Pt₂TiLaGe₂ (P-3m1)
functional: BLYP
near-Fermi-level density of states (DOS, window half-width ≈ 0.2 eV): 0.680 states/eV per atom

CuZnBa₂ (P4/mmm), in the unit cell of Ba₂AuCu
functional: DFT (r2SCAN)
near-Fermi-level density of states (DOS, window half-width ≈ 0.2 eV): 1.084 states/eV per atom
isotropically averaged Drude plasma energy: 4.689 eV
in-plane Drude plasma frequency: 4.648 eV
Drude plasma frequency for light polarized along c: 4.771 eV
orientationally averaged ρλ figure of merit: 11.28 10⁻¹⁶ Ω m²
(ρλ)_ab: 11.07 10⁻¹⁶ Ω m²

Pt₃Nb (P4/mmm)
functional: DFT (r2SCAN)
near-Fermi-level density of states (DOS, window half-width ≈ 0.2 eV): 0.730 states/eV per atom
average electron speed at the Fermi level: 6.063 10⁵ m/s
modulus of rigidity (Hill average): 90.36 GPa
E_VRH: 241.9 GPa
C11: 416.7 GPa
C12: 133.3 GPa

Al₂SnCo (Cmcm), in the unit cell of CoGaAl₂
functional: DFT (PBEsol)
near-Fermi-level density of states (DOS, window half-width ≈ 0.2 eV): 0.393 states/eV per atom
modulus of rigidity (Hill average): 61.22 GPa
E_VRH: 165.9 GPa
Hill-averaged Poisson ratio: 0.355
polycrystalline longitudinal sound velocity: 6.259 km s⁻¹
transverse elastic wave velocity in the polycrystal: 2.969 km s⁻¹